Simulation summary

Compound  Symmetry  Method  Remark  Result
marcasite CoS2  -  r2SCAN meta-GGA  -  conventional cell volume 86.34 Å³; number of atoms in the cell 6; volume per atom 14.39 Å³
orthorhombic RhGeAs  Pmn21  HSE06 hybrid DFT  -  conventional cell volume (Z = 2) 99.78 Å³
Hg8S3Se4Te  P4/mmm  GGA-PBEsol  -  conventional cell volume 362.2 Å³; number of atoms in the cell 16
rock-salt LiH  -  WC  -  conventional cell volume (8 atoms) 64.92 Å³
rhombohedral Zn4CdSSe4  R3m  HSE12s  -  conventional cell volume (hexagonal axes, 30 atoms) 707.5 Å³
Nb3Cr3Ge2  R32  PET-OMat-S (machine-learned potential)  -  conventional cell volume (hexagonal axes, Z = 3) 353.4 Å³; volume per atom 14.72 Å³
monoclinic Zn2CuY2  C2/m  r2SCAN meta-GGA  -  conventional cell volume (20 atoms) 410.8 Å³
rhombohedral Ge3Te4  R-3m  optB88-vdW  -  conventional cell volume (hexagonal axes) 595.1 Å³; number of atoms in the cell 21
tetragonal CrNb4N5  I4/mmm  r2SCAN meta-GGA  not the ground state  conventional cell volume (Z = 2) 209.0 Å³
monoclinic GaRbSe2  C2/c  r2SCAN meta-GGA  -  conventional cell volume 517.1 Å³; number of atoms in the cell 16; volume per atom 32.32 Å³
tetragonal AlGa8Y2  P4/mmm  r2SCAN meta-GGA  -  conventional cell volume (11 atoms) 211.9 Å³
trigonal AlYBN3  P3m1  AM05  -  conventional cell volume (6 atoms) 66.62 Å³; volume per atom 11.10 Å³
tetragonal PbSc2  P4/nmm  OFR2  -  conventional cell volume (6 atoms) 143.5 Å³
La2O(CN2)2  C2/m  r2SCAN meta-GGA  -  conventional cell volume 570.2 Å³; number of atoms in the cell 36
monoclinic CoAsP  P21  GGA-PBE  -  conventional cell volume (12 atoms) 173.7 Å³
cubic GaNi2Mn  Fm-3m  r2SCAN+rVV10  -  conventional cell volume 189.9 Å³; number of atoms in the cell 16
CoPt2Pd3  R32  EAM (force field)  -  conventional cell volume (hexagonal axes, 18 atoms) 255.7 Å³
cubic K15O8  F-43m  r2SCAN meta-GGA  -  conventional cell volume 2046 Å³; number of formula units Z 4
monoclinic Cs2CN2  C2/m  SCAN+rVV10  -  conventional cell volume (Z = 2) 234.8 Å³
monoclinic Ru2GeSi  P21  PET-MAD-S 1.6 (machine-learned potential)  -  conventional cell volume 110.0 Å³; number of atoms in the cell 8
orthorhombic SnPd3Ti  Cmcm  r2SCAN meta-GGA  -  conventional cell volume 321.6 Å³; number of formula units Z 4
orthorhombic Au4Cs4Se2TeS  Imm2  HSE06 hybrid DFT  -  conventional cell volume 940.3 Å³; number of formula units Z 2; volume per atom 39.18 Å³
AlB2-type ZrB2  P6/mmm  GGA-PBEsol  -  conventional cell volume (Z = 1) 30.23 Å³
monoclinic C16H11BrO  P21/c  r2SCAN+D3(BJ)  doubtful: the cell isn't fully relaxed  conventional cell volume 1191 Å³; number of atoms in the cell 116; volume per atom 10.27 Å³